Simulation summary

Formula & Symmetry & Method & Optical absorption edge taken at α = 1 μm⁻¹ [eV] \\
\hline
As8O11 & P1 & r²SCAN with independent particles and G0W0's gap, where absorption reaches 1 per μm & 4.17 \\